Computed values

With r2SCAN+rVV10, we obtain for Ag₂PtI₅ in No. 8 a unit-cell volume (Z = 2) of 501.9 Å³.
Calculations on Nb5Mo3 in P4/mmm with PET-OMat-S (machine-learned potential) yield a volume of the conventional unit cell of 138.1 Å³, a number of atoms in the cell of 8 and a volume per atom of 17.26 Å³.
Calculations on Ba3SrTa2O9 in P63/m with hybrid DFT (HSE06) yield a unit cell volume (Z = 2) of 496.2 Å³.
Calculations on ZnAl₂S₄ in No. 227 with PET-OMat-S (machine-learned potential) yield a unit cell volume of 1026 Å³, a number of formula units Z of 8 and a volume per atom of 18.31 Å³.
Calculations on Cs₄Na₃LiSi₂O₈ in No. 1 with MACE-MPA-0 (machine-learned potential) yield a unit-cell volume (18 atoms) of 333.9 Å³.
With optB88-vdW, we obtain for WRu₃Al₂ in No. 123 a cell volume V (Z = 1) of 84.22 Å³ and a volume per atom of 14.04 Å³.
Calculations on CaCrSi₂O₇ in No. 63 with PBE+U yield a unit cell volume (44 atoms) of 552.2 Å³.
Calculations on rock-salt ScN in No. 225 with r2SCAN+rVV10 yield a volume of the unit cell (8 atoms) of 90.48 Å³.
With PET-OMat-S (machine-learned potential), we obtain for beta-FeB a cell volume of 63.75 Å³ and a number of atoms in the cell of 8.
Calculations on Mn₂V₂O₇ in No. 12 with PET-OMat-S (machine-learned potential) yield a unit cell volume of 293.2 Å³ and a number of atoms in the cell of 22.
With rVV10, we obtain for Pb₄SO₃ in No. 6 a volume of the unit cell (Z = 1) of 183.8 Å³.
Calculations on Au₂Ga₂Te₃Se in No. 5 with DFT (PBEsol) yield a volume of the conventional unit cell of 449.8 Å³ and a number of atoms in the cell of 16.